{"compound": "orthorhombic AlCu3Ca4", "space_group": "Pmm2", "method": "r2SCAN", "elastic stiffness C11 [GPa]": 44.8, "elastic stiffness C12 [GPa]": 28.1, "elastic stiffness C13 [GPa]": 33.0, "elastic stiffness C22 [GPa]": 65.1, "elastic stiffness C23 [GPa]": 29.8, "elastic stiffness C33 [GPa]": 48.8}
{"compound": "BAs(110) deposited on InGaAs2(112) [zincblende (110)]", "method": "r²SCAN+rVV10 with HSE06 band edges", "valence band step from the substrate to the film [eV]": 0.32, "conduction band step from the substrate to the film [eV]": 1.52}
{"compound": "trigonal Sn2Si3C4Ge", "space_group": "P3m1", "system": "uniaxial [11-20] strain of -0.5%", "method": "PET-MAD-S 1.6 (machine-learned potential)", "frequency of the lowest Γ-point optical mode (negative values denote imaginary frequencies) [cm⁻¹]": 75.99}
{"compound": "ZnTe", "space_group": "P63mc", "system": "Ho on Zn's site, site 2b at 1/3 2/3 0.38", "method": "HSE06", "remark": "4f levels left out", "transition level (1-/1+) above Ev [eV]": 2.08, "transition level (1-/1+) below Ec [eV]": 0.24}
{"compound": "Ba3GaN3", "space_group": "P63/m", "method": "r2SCAN", "r2SCAN full-QHA average linear CTE at 300 K [ppm/°C]": 13.5, "absolute ratio of negative- to positive-Grüneisen mode contributions to thermal expansion at 300 K, calculated with r²SCAN [%]": 2, "lowest principal thermal expansivity at 300 K from r²SCAN [ppm/°C]": 10.5, "largest principal thermal expansion coefficient at 300 K calculated with r2SCAN [ppm/°C]": 16.0}
{"compound": "TaPd6Zn", "space_group": "P4/mmm", "system": "at 9 GPa", "method": "HSE06", "atomic volume [Å^3/atom]": 14.3}
{"compound": "monoclinic CoY2Ca", "space_group": "C2/m", "method": "r2SCAN", "elastic stiffness C46 [GPa]": -1.1}
{"compound": "NaCl-type zinc(II) sulfide", "system": "R-3m symmetry prior to optimization", "method": "CHGNet 0.3.0 (machine-learned potential)", "E − EWZ [meV atom⁻¹]": 296.9}
{"compound": "C6H2Br2N2O", "space_group": "P212121", "system": "at 2 GPa", "method": "r²SCAN+D3(BJ)", "calculated direct gap Eg,dir [eV]": 1.975}
{"compound": "baddeleyite (zirconium oxide)", "system": "Mg–H complex (Mg_Zr–H_i)", "method": "HSE06", "association energy (Mg_Zr^{2-} + H_i^{1+} ⇌ (Mg_Zr-H_i)^{1-}, positive means attraction) [eV]": 0.95, "association energy (Mg_Zr^{2-} + H_i^{1-} ⇌ (Mg_Zr-H_i)^{3-}, positive means attraction) [eV]": -0.18}
{"compound": "monoclinic AlAgCa2", "space_group": "P21/m", "method": "r2SCAN", "mean atoms-in-molecules (AIM) charge on Ca [e]": 1.34, "mean atoms-in-molecules (AIM) charge on Ag [e]": -1.84, "mean atoms-in-molecules (AIM) charge on Al [e]": -0.83}
{"compound": "monoclinic Ti4MnS8", "space_group": "C2/m", "method": "r2SCAN", "minimum titanium–sulfur bond distance d_min [Å]": 2.39, "minimum manganese–sulfur bond distance d_min [Å]": 2.52}
{"compound": "Cu2FeSnS4", "space_group": "P-42m", "method": "r2SCAN", "bulk modulus [GPa]": 77}
{"compound": "monoclinic niobia (Nb2O5)", "space_group": "P21/m", "system": "p-type conduction", "method": "HSE06 + spin-orbit coupling", "absolute Seebeck coefficient S(T = 300 K) at doping level N = 1e+18 cm⁻³ [uV/K]": 669, "absolute Seebeck coefficient S(T = 300 K) at doping level N = 1e+19 cm⁻³ [uV/K]": 471, "absolute Seebeck coefficient S(T = 300 K) at doping level N = 1e+20 cm⁻³ [uV/K]": 279, "absolute Seebeck coefficient S(T = 300 K) at doping level N = 1e+21 cm⁻³ [uV/K]": 132}
{"compound": "Ba2CuAs3", "space_group": "Fmmm", "method": "r²SCAN+rVV10", "optical absorption per unit volume of a small spherical particle in water between 400 and 700 nm [μm²/μm³]": 15, "optical absorption per unit volume of a small spherical particle in water between 700 and 1350 nm [μm²/μm³]": 5.9}
{"compound": "triclinic Nb2TiO4", "space_group": "P-1", "method": "r²SCAN+U", "E_form [eV/atom]": -2.68}
{"compound": "monoclinic CrSbO5", "space_group": "C2/c", "method": "HSE06", "calculated direct band gap [eV]": 2.55, "calculated Eg (with SOC) [eV]": 2.38}
{"compound": "orthorhombic Sn3In2Sr3", "space_group": "Cmcm", "method": "r2SCAN", "bulk modulus [GPa]": 36}
{"compound": "tetragonal Mn2Cu10Sb4S13", "space_group": "I-42m", "method": "r2SCAN", "per-atom electron population of the occupied Cu(3d) states": 9.7, "normalized first moment of the occupied Cu 3d projected density of states about the VBM [eV]": -2.03, "per-atom electron population of the occupied Mn(3d) states": 5.4, "normalized first moment of the occupied Mn 3d projected density of states about the VBM [eV]": -3.69, "per-atom electron population of the occupied Sb(5s) states": 1.7, "normalized first moment of the occupied Sb 5s projected density of states about the VBM [eV]": -9.45}
{"compound": "rhombohedral SnIr2RuSc4", "space_group": "R-3m", "method": "r2SCAN", "unscreened Drude ħω_p [eV]": 3.53, "minimum unscreened ħω_p over polarizations [eV]": 3.47, "lowest-energy plasmon [eV]": 13.68, "plasmonic quality factor −ε1/ε2 at 633 nm": 0.14, "total solar absorptance of an opaque surface [%]": 43, "daylight transmission at 10 nm thickness [%]": 36}
{"compound": "hexagonal FeNbB(0001) slab", "space_group": "P-62m", "system": "outermost layer Fe3B2, subsurface Nb3B and, on the other side, outermost layer Nb3B, subsurface Fe3B2", "method": "r2SCAN", "mean surface energy γ [J m⁻²]": 3.33, "average of the principal surface stresses (mean of both faces, tension positive) [N/m]": 2.1}
{"compound": "rhombohedral NbTa2Zr6C2N7(01-15) slab", "space_group": "R3m", "method": "r2SCAN", "γ_surf [J m⁻²]": 2.19}
{"compound": "Ca2CrSbO6", "space_group": "P21/c", "method": "r²SCAN+U shifted to the HSE06 gap", "photon energy hν at the 1 per micron onset of direct absorption [eV]": 4.10, "calculated onset energy in excess of the band gap Eg [eV]": 0.51, "photon energy hν at the 10 per micron onset of direct absorption [eV]": 5.46, "direct contribution to the absorption coefficient at 589 nm [per μm]": 0.00, "ideal solar cell efficiency η (thickness L = 0.5 μm, direct absorption) [%]": 0.1}
{"compound": "tetragonal Sn8AgLa2", "space_group": "P4/mmm", "method": "r2SCAN", "imaginary part of the dielectric constant due to interband transitions at 0.5 eV": 157, "imaginary part of the dielectric constant due to interband transitions at 0.75 eV": 95, "imaginary part of the dielectric constant due to interband transitions at 1 eV": 64, "imaginary part of the dielectric constant due to interband transitions at 1.25 eV": 43, "imaginary part of the dielectric constant due to interband transitions at 1.5 eV": 31, "imaginary part of the dielectric constant due to interband transitions at 2 eV": 18}